Calculated properties

## Ca2Tc3O8 (C2/m)
DFT (r2SCAN) results
net magnetic moment μ: 0.0 Bohr magnetons per atom

## hexagonal CeNiSiH₂ (P6₃/mmc)
DFT (r2SCAN) results
heat of formation: -0.7 eV/atom